DFT results

orthorhombic PtPdLa2PAsO2 (Pmm2) by PBEsol+DMFT → electronic heat capacity coefficient γ 6.152 mJ/(mol K²)
tetragonal Ru3TiHf (P4mm) by PBEsol+DMFT → electronic heat capacity coefficient γ 15.290 mJ/(mol K²)
orthorhombic Mo3WO8 (Immm) by PBEsol+DMFT → electronic heat capacity coefficient γ 12.10 mJ/(mol K²)
TiVWCo9 (R3m) by PBEsol+DMFT → electronic heat capacity coefficient γ 33.90 mJ/(mol K²)
tetragonal Co3Cr (I4/mmm), biaxial ε_∥ = -0.5%, (001) plane by PBEsol+DMFT → electronic heat capacity coefficient γ 27.324 mJ/(mol K²)
monoclinic NiPtSe4 (C2/m), in the PtNiS4 lattice by PBEsol+DMFT → electronic heat capacity coefficient γ 6.960 mJ/(mol K²)
orthorhombic AgCuCo6 (Pmm2), at 5 GPa by PBEsol+DMFT → electronic heat capacity coefficient γ 252.88 mJ/(mol K²)
cubic Ir3Cr (Pm-3m) by PBEsol+DMFT → electronic heat capacity coefficient γ 17.860 mJ/(mol K²)
tetragonal NiPt2Ta (I4/mmm) by PBEsol+DMFT → electronic heat capacity coefficient γ 4.648 mJ/(mol K²)
MgTaCo2 (P4/mmm), +1.6% biaxial strain in the (001) plane by PBEsol+DMFT → electronic heat capacity coefficient γ 16.152 mJ/(mol K²)
tetragonal Ag2CoSc3 (P4/mmm) by PBEsol+DMFT → electronic heat capacity coefficient γ 14.880 mJ/(mol K²)
Ti2HfBi (P4/mmm) by PBEsol+DMFT → electronic heat capacity coefficient γ 11.976 mJ/(mol K²)
tetragonal Al5Ni (P4/mmm) by PBEsol+DMFT → electronic heat capacity coefficient γ 5.460 mJ/(mol K²)
monoclinic Co2Se3 (P21/m), under uniaxial strain of +1% in the [001] direction, other dimensions fixed by PBEsol+DMFT → electronic heat capacity coefficient γ 8.525 mJ/(mol K²)
orthorhombic Co8Ir3Fe3 (Cmmm) by PBEsol+DMFT → electronic heat capacity coefficient γ 139.48 mJ/(mol K²)
Ir2CoZn (I-4m2) by PBEsol+DMFT → electronic heat capacity coefficient γ 9.428 mJ/(mol K²)